* LiN3Ni2Sr3 (No. 66), double counting: fixed, bands: r2scan, kelvin: 600: r2SCAN+DMFT at 600 K with a fixed double counting, paramagnetic paramagnetic DMFT band gap 0.0 eV, largest PM-state long-lived site magnetic moment along one axis calculated with DMFT 0.62 Bohr magnetons, largest unscreened (instantaneous) local moment along one axis within DMFT 1.08 Bohr magnetons
* MnO6PtTe (No. 163): r2SCAN+U density 7.38 g/cm³, energy above the convex hull of competing phases -14 meV/atom